Calculated properties

| Compound | Space group | Functional | ΔH_f [eV/atom] |
|---|---|---|---|
| monoclinic Ta11Li7N16 | P2/m | r²SCAN | -1.3 |